[r²SCAN+rVV10] VPbCsS4 (P21/m) (remark: has imaginary modes; without LO-TO splitting): highest-frequency Γ mode without LO–TO splitting = 499 cm⁻¹
[r²SCAN] ZnRh6Y5 (Immm): bandwidth of hyperbolic dispersion = 0.00 eV, average interband ε₂ between 800 and 2500 nm = 44